La2CrB10 [Pbam]
functional: r2SCAN meta-GGA
log moment slope with log volume: 0.76
hydrostatic bulk modulus: 175 GPa

Mn5Ge [R32]
functional: optB88-vdW
remark: not the ground state
magnetic moment: 0.4 μB per atom

ordered GeSe0.5S0.5 [P2_1/m]
functional: r²SCAN+D4
exfoliation energy: 27.1 meV/Å²
exfoliation energy without the dispersion term: 13.31 meV/Å²

hexagonal CaH2
functional: r2SCAN meta-GGA
elastic constant (C11): 104 GPa
elastic constant (C12): 60.0 GPa
elastic constant (C13): 22.3 GPa
elastic constant (C33): 64.6 GPa
elastic constant (C44): 48.2 GPa